Computed values

## monoclinic Os₃As₂S₄ (P2₁)
r2SCAN meta-GGA results
bulk modulus B0: 174 GPa